DFT results

## AgScSnS₃ (Cmcm, no. 63)
r2SCAN results
remark: has imaginary modes
electronic permittivity: 9.84
refractive index: 3.14
birefringence: 0.076
reflectance below the gap: 0.267
electronic polarisability: 24.1 Å³ per formula unit
highest polar longitudinal frequency: 354 cm-1

## PtSSe (C2/m, no. 12), +1.2% (100) biaxial strain
r2SCAN+D3(BJ) results
remark: without LO-TO splitting
highest zone-center phonon frequency: 333 cm-1

## LiNbRhGa (F-43m, no. 216)
PET-OMat-S (machine-learned potential) results
formation energy: -0.50 eV/atom

## Ag2ZnSnS4 (I-4), Sn vacancy
r2SCAN with HSE06 band edges results
transition level above valence band (-1/-2): 1.25 eV
transition level below conduction band (-1/-2): 0.38 eV

## ammonium trifluoroberyllate (P2₁/c, no. 14), holes
HSE06 with spin–orbit coupling results
remark: The holes are so heavy that they may hop rather than move in bands, which the calculation assumes
Seebeck coefficient at 600 K (doping 1e+18 per cm³): 858 μV/K
Seebeck coefficient at 600 K (doping 1e+19 per cm³): 660 μV/K
Seebeck coefficient at 600 K (doping 1e+20 per cm³): 461 μV/K
Seebeck coefficient at 600 K (doping 1e+21 per cm³): 263 μV/K

## RbSnInBr₄Cl₂ (C2, no. 5)
r2SCAN results
lattice constant a: 7.121 Å
lattice constant b: 12.90 Å
lattice constant c: 7.316 Å
density: 3.511 g/cm³
mean distance to the nearest neighbour: 2.728 Å
β of the conventional cell: 93.05 °

## EuSn₂I₆ (R-3m, no. 166)
r2SCAN+rVV10 results
site moments (Eu): 6.92 μB

## SeOF2 (P21/m)
HSE06+D3 results
lattice constant c: 4.509 Å
density: 3.227 g/cm³
mean distance to the nearest neighbour: 1.667 Å
β of the conventional cell: 107.8 °
shortest distance from F to its first shell of neighbours: 1.755 Å
longest distance from F to its first shell of neighbours: 1.755 Å

## Sc₄SnN₃ (P6₃/mmc, no. 194)
r2SCAN results
plasma frequency: 3.33 eV
rms Fermi velocity: 5.97 ×10⁵ m/s
resistivity times mean free path: 27.0 ×10⁻¹⁶ Ω m²
lowest plasma frequency: 1.75 eV
highest plasma frequency: 3.89 eV
resistivity times mean free path along best axis: 19.9 ×10⁻¹⁶ Ω m²

## ZnFeSi₂O₆ (C2/c, no. 15), T = 600 K
r2SCAN+U results
lattice thermal conductivity (a): 2.4 W/(m K)
lattice thermal conductivity (b): 2.2 W/(m K)
lattice thermal conductivity (c): 4.2 W/(m K)

## MgMnCr₄Se₈ (F-43m, no. 216)
r2SCAN results
bulk over shear modulus: 2.51
longitudinal sound speed: 4.73 km/s
transverse sound speed: 2.41 km/s
mean sound speed: 2.70 km/s
Debye temperature: 288 K
minimum lattice thermal conductivity: 0.68 W/(m K)

## Sc₆Al₂CO (Fm-3m, no. 225)
r2SCAN results
bulk modulus: 107 GPa

## AsP₅ (Cm, no. 8), V_{P} center, 2a position (0.04, 0, 0.49), optimal growth conditions for forming this defect
r2SCAN+rVV10 with HSE06 band edges results
formation energy with Fermi level at valence band top (charge 0): 1.83 eV
formation energy with Fermi level at valence band top (charge -1): 1.88 eV

## NbNi₂Ir (Pmmn, no. 59), 193Ir Mössbauer spectroscopy
r2SCAN results
isomer shift against Ir metal (Ir): 1.31 mm/s

## CaNiCoF6 (P42nm), (100) surface, ending in 2 F over F
r2SCAN+U results
surface energy: 0.70 J/m2

## Ni₃Sb on a N-terminated diamond(111) substrate
r2SCAN with HSE06 band edges results
remark: this method failed its lab check
electron barrier: 1.43 eV
hole barrier: 3.86 eV

## Y₂Co₄SiGeAs₂ (Amm2, no. 38)
r2SCAN results
density of states within about 0.4 eV of the Fermi level: 0.490 states/eV per atom
spin polarisation near the Fermi level: 2.18 %
highest zone-centre vibration of the computed cell: 388.2 cm⁻¹
largest spin moment on one atom: 0.839 μB
energy of mixing from YCo2SiAs and YCo2GeAs in the I4mm structure: -0.570 meV/atom

## chalcopyrite CGSe, Mg_{Ga} center, at the defect's most favorable μ limit
r2SCAN with HSE06 band edges results
formation energy with Fermi level in mid gap: 0.14 eV

## ZrNb₅ (Cmmm, no. 65)
r2SCAN results
resistivity times mean free path along worst axis: 8.50 ×10⁻¹⁶ Ω m²

## CoGaWO₆ (P4₂nm, no. 102)
r2SCAN+U results
shear modulus: 121 GPa
Young's modulus: 311 GPa
Poisson ratio: 0.29
density: 7.56 g/cm³
hydrostatic bulk modulus: 240 GPa
universal anisotropy index: 1.4

## CsRbK₄Te₂H₂ (I4/mmm, no. 139), -4.5% strain applied along the [110] axis
PBEsol results
energy relative to the unstrained cell: 6.293 meV/atom
uniaxial stress, positive in tension: -1.423 GPa

## a-O₀.₆₆₆₇Hf₀.₃₃₃₃, Liᵢ center, site-averaged
r2SCAN results
remark: the same calculation in HSE06 failed its lab check; a learned potential made the glass
transition level above valence band (+1/0): 4.05 eV

## calcium indium sulfide (Cccm, no. 66), Hᵢ center, at the defect's most favorable μ limit
r2SCAN with HSE06 band edges results
remark: further charges may be stable
formation energy with Fermi level at valence band top (charge +1): -0.24 eV
formation energy with Fermi level at valence band top (charge -1): 4.28 eV

## La₂Pt₃GaSn₄ (P-4m2, no. 115)
r2SCAN results
states at the Fermi level per eV per atom of its element (La 5d): 0.53
states at the Fermi level per eV per atom of its element (La 4f): 0.10
states at the Fermi level per eV per atom of its element (Pt 5d): 0.16
states at the Fermi level per eV per atom of its element (Ga 4s): 0.093
states at the Fermi level per eV per atom of its element (Ga 4p): 0.18
states at the Fermi level per eV per atom of its element (Sn 5s): 0.039